wurtzite BP | r2SCAN + spin-orbit coupling | undoped Seebeck coefficient (600 K) -157 μV/K | undoped Seebeck coefficient (900 K) -152 μV/K
Sc2In3N5 (R3m) | HSE06 hybrid DFT | calculated band gap 1.78 eV
Co2Pd3Pt3 (Fmmm) | GGA-PBEsol | Poisson's ratio (Hill average) 0.323 | longitudinal speed of sound in a polycrystal 4.852 km/s | transverse speed of sound in a polycrystal 2.479 km/s | elastic Debye temperature 344.2 K
Cr2N (P-31m) | SCAN | spin moment of Cr 1.91 μB
Ti3Ta3N5 (C2/m) | r2SCAN meta-GGA | net moment 0.00 μB per atom
Zr2Zn2Sn (Cmmm) | r2SCAN meta-GGA | mean Bader basin volume (Zr) 16.7 Å³ | mean Bader basin volume (Zn) 17.2 Å³ | mean Bader basin volume (Sn) 26.3 Å³
LaLuCu2O2Se2 (P4mm), -0.8% uniaxial strain along [100] | GGA-PBEsol | lowest optical phonon at the zone centre (negative if imaginary) 54.71 cm⁻¹
trirutile V2WO6, O vacancy diffusion, ion charge: -2, path: the easiest that leads in all three directions | r2SCAN+U on a learned potential's paths | migration barrier in all three directions 1.43 eV
Sr3Ca5Mn7FeO24 (Cm) | r2SCAN+U | energy of formation -2.47 eV per atom
Mg2Ir3Si (R-3m) | r2SCAN meta-GGA | energy of formation -0.53 eV per atom
Sr2Nb5O9 (P4/mmm), neutral vacant Sr site, Sr-rich | r2SCAN meta-GGA | defect formation energy 3.06 eV
BaNi2S4 (P21/m) | r2SCAN meta-GGA | nearest neighbours (S–S) 2.11 Å | nearest neighbours (Ni–S) 2.19 Å | nearest neighbours (Ba–S) 3.17 Å
MgHfZr2N4 (P2/m) | r2SCAN meta-GGA | mean Bader charge (Mg) 1.73 e | mean Bader charge (Hf) 2.20 e | mean Bader charge (Zr) 2.06 e | mean Bader charge (N) -2.01 e
Mg2CdZnSe4 (I-42m), hole carriers | r2SCAN + spin-orbit coupling | Seebeck coefficient at 300 K (doping 1e+18 per cm³) 553 μV/K | Seebeck coefficient at 300 K (doping 1e+19 per cm³) 357 μV/K | Seebeck coefficient at 300 K (doping 1e+20 per cm³) 174 μV/K | Seebeck coefficient at 300 K (doping 1e+21 per cm³) 60 μV/K
Ba2Sb2Te (I4/mmm) | r2SCAN+rVV10 | mean Bader basin volume (Ba) 29.0 Å³ | mean Bader basin volume (Sb) 36.9 Å³ | mean Bader basin volume (Te) 50.4 Å³
BaZrO3(110)/BaCeO3(001) interface | r2SCAN+rVV10 | work of separation 2.64 J/m² | shortest distance across 2.09 Å | interface dipole 0.36 eV